According to G₀W₀@r2SCAN, HgZn2Al2 (Immm) has a lifetime of electrons at 2 eV by G0W0 of 14.2 fs, an inelastic mean free path of electrons at 2 eV by G0W0 of 21.2 nm, an inelastic mean free path of electrons at 5 eV by G0W0 of 4.4 nm, a lifetime of holes at 2 eV by G0W0 of 12.5 fs and an inelastic mean free path of holes at 2 eV by G0W0 of 15.7 nm. At the G₀W₀@r2SCAN level, Sr2Ir2Ge (Immm) (start: r²SCAN) shows a lifetime of electrons at 2 eV by G0W0 of 4.4 fs, an inelastic mean free path of electrons at 2 eV by G0W0 of 1.95 nm, a lifetime of holes at 2 eV by G0W0 of 4.8 fs, an inelastic mean free path of holes at 2 eV by G0W0 of 1.0 nm and an inelastic mean free path of electrons at 5 eV by G0W0 of 0.7 nm. According to G₀W₀@r2SCAN, Y3Pd2 (R-3) has a lifetime of electrons at 2 eV by G0W0 of 2.8 fs, an inelastic mean free path of electrons at 2 eV by G0W0 of 0.6 nm, an inelastic mean free path of electrons at 5 eV by G0W0 of 0.2 nm, a lifetime of holes at 2 eV by G0W0 of 3.3 fs and an inelastic mean free path of holes at 2 eV by G0W0 of 1.0 nm. According to G₀W₀@r2SCAN, PdTe2 (Pnma) (start: r²SCAN) has a lifetime of electrons at 2 eV by G0W0 of 4.6 fs, an inelastic mean free path of electrons at 2 eV by G0W0 of 2.0 nm, a lifetime of holes at 2 eV by G0W0 of 7.5 fs, an inelastic mean free path of holes at 2 eV by G0W0 of 3.1 nm and an inelastic mean free path of electrons at 5 eV by G0W0 of 2.1 nm.